DFT (r2SCAN) gives ZnCo₆Fe₅ (space group Immm) a unit cell volume of 273.1 Å³ and a number of formula units Z of 2.
MACE-MPA-0 (machine-learned potential) predicts that Ti₂PbSrO₆ (space group Fm3̄m) has a unit cell volume (Z = 4) of 497.0 Å³.